Calculated properties

| crystal | symmetry | theory | remark | computed energy difference ΔE (absorption onset minus band gap) [eV] | lowest photon energy with direct absorption coefficient α_dir ≥ 10 μm⁻¹ [eV] | direct absorption coefficient at 589 nm [per μm] | limiting efficiency of a 0.5-micrometre-thick solar cell based on the direct absorption spectrum [%] |
|---|---|---|---|---|---|---|---|
| K₂DyHoSe₄ | P2/m, No. 10 | r2SCAN+rVV10 shifted to the HSE06 gap | 4f levels left out | 0.80 | 3.61 | 0.00 | 0.9 |
| Ge₇Si₉ | P1, No. 1 | r2SCAN shifted to the HSE06 gap | - | 1.31 | 2.69 | 0.35 | 8.6 |
| AmCl3 | P63/m | r2SCAN shifted to the HSE06 gap | - | 0.08 | 2.84 | 0.00 | 7.1 |
| Na2TlFeO4 | P2/m | r2SCAN+U shifted to the HSE06 gap | - | 0.70 | 3.72 | 0.00 | 2.3 |
| Pb2SCl2 | P-3m1 | r2SCAN+rVV10 shifted to the HSE06 gap | - | 0.60 | 3.47 | 0.00 | 8.1 |
| Cs₄PtS | P4/mmm, No. 123 | r2SCAN shifted to the HSE06 gap + spin-orbit coupling | - | 0.41 | 2.97 | 1.2 | 17.2 |
| C6H9N15O4 | P-1 | r2SCAN+rVV10 shifted to the HSE06 gap | - | 0.96 | 3.35 | 0.00 | 4.8 |
| Na₂CoCuH₆ | P3̄m1, No. 164 | r2SCAN shifted to the HSE06 gap | - | 0.34 | 2.91 | 0.00 | 12.4 |